DFT results

formula; symmetry; functional; result
Ga2O6BrCl; R3m, no. 160; DFT-r2SCAN; "conventional cell volume (hexagonal axes) 504.9 Å³; number of atoms in the cell 30; volume per atom 16.83 Å³"
Ba2Ca2ZnCd; Amm2; DFT-PBEsol; "unit cell volume 459.2 Å³; number of formula units Z 2"
Al4CdPt; C2/m, no. 12; DFT-PBEsol; "conventional cell volume (Z = 2) 223.2 Å³; volume per atom 18.60 Å³"
lithium chloride; P63/mmc, no. 194; DFT-r2SCAN; "unit cell volume (4 atoms) 65.68 Å³; volume per atom 16.42 Å³"
LaAsF; Cmce, no. 64; DFT-r2SCAN; unit cell volume (24 atoms) 522.0 Å³
Au2Y; I4/mmm, no. 139; DFT-r2SCAN; "cell volume 125.2 Å³; number of atoms in the cell 6; volume per atom 20.87 Å³"
Bi7SbO12; Pm, no. 6; DFT-r2SCAN; cell volume V (Z = 1) 340.4 Å³
AlGa3Sb2As2; Amm2, no. 38; DFT-r2SCAN; volume of the unit cell (16 atoms) 413.2 Å³
In7As4Sb3; R3, no. 146; DFT-HSE06; volume of the conventional unit cell (hexagonal axes, Z = 3) 1304 Å³
PbSiC; Imm2, no. 44; DFT-HSE06; unit cell volume (12 atoms) 221.7 Å³
AlAgCs2Cl6; Fm-3m, no. 225; DFT-r2SCAN; "volume of the unit cell 1071 Å³; number of formula units Z 4"
AlZnCdCuTe4; I-4, no. 82; DFT-r2SCAN; "unit cell volume 472.0 Å³; number of formula units Z 2"
zirconium silicate; P-421m, no. 113; DFT-PBE; cell volume V (12 atoms) 125.3 Å³
In2RhY6; P-62m, no. 189; DFT-r2SCAN; "unit cell volume 252.4 Å³; number of formula units Z 1"
Ga2InSe4; Cc, no. 9; r2SCAN+rVV10; cell volume (Z = 8) 1522 Å³
carbon dioxide; P21/c, no. 14; DFT-PBEsol; "conventional cell volume 612.2 Å³; number of atoms in the cell 72"
W2Zr; Fd-3m, no. 227; PET-OMAD-S (machine-learned potential); "volume of the unit cell 435.8 Å³; number of atoms in the cell 24"
RbCdN3O6; R3, no. 146; r2SCAN+rVV10; "unit cell volume (hexagonal axes) 449.1 Å³; number of formula units Z 3"
titanium monosulfide; P-6m2, no. 187; DFT-r2SCAN; "volume of the unit cell 29.70 Å³; number of atoms in the cell 2; volume per atom 14.85 Å³"
Sn3Ge3STe5; Cm; WC; "unit cell volume 673.6 Å³; number of atoms in the cell 24"
Hg4S3Se; R3m, no. 160; DFT-r2SCAN; "conventional cell volume (hexagonal axes) 645.3 Å³; number of formula units Z 3"
beryllium orthovanadate; C2, no. 5; DFT-r2SCAN; "unit cell volume 268.1 Å³; number of atoms in the cell 26"
Ti3MgC2N2; P-3m1, no. 164; DFT-r2SCAN; "conventional cell volume (24 atoms) 238.8 Å³; volume per atom 9.950 Å³"
MoTa4SSe9; R3m, no. 160; rVV10; "conventional cell volume (hexagonal axes) 1001 Å³; number of formula units Z 3"
Al8NP7; P-4m2; PET-MAD-S 1.6 (machine-learned potential); unit cell volume (16 atoms) 303.1 Å³
rock-salt magnesium telluride; -; PBE+D3; conventional cell volume (Z = 4) 210.6 Å³
As2P2S; Cmcm, no. 63; DFT-r2SCAN; "unit cell volume (20 atoms) 528.2 Å³; volume per atom 26.41 Å³"
SrAl; I4/mmm; DFT-PBEsol; volume of the conventional unit cell (16 atoms) 467.0 Å³
WV3Ta2; R-3m, no. 166; PET-OMAD-S (machine-learned potential); unit cell volume (hexagonal axes, Z = 3) 273.8 Å³
SnTi2Ca3O9; P4/mmm, no. 123; optB88-vdW; "volume of the unit cell 184.6 Å³; number of atoms in the cell 15"
Lu5Si3; P63/mcm, no. 193; revPBE+D3; "volume of the conventional unit cell 342.9 Å³; number of atoms in the cell 16"
Al3PAs2; P3m1, no. 156; DFT-r2SCAN; "volume of the conventional unit cell (6 atoms) 132.8 Å³; volume per atom 22.13 Å³"